Calculated properties

## AlB3N4 (space group No. 12)
PBE+D3(BJ) results
conventional cell volume (Z = 4): 311.0 Å³

## Au4SSeTe2 (space group No. 8)
PET-MAD-S 1.6 (machine-learned potential) results
unit cell volume (16 atoms): 415.3 Å³
volume per atom: 25.96 Å³

## CoPt2 (space group No. 141)
MEAM (force field) results
unit-cell volume: 338.0 Å³
number of atoms in the cell: 24
volume per atom: 14.08 Å³

## PtRh (space group No. 187)
r²SCAN results
volume of the unit cell (Z = 1): 29.21 Å³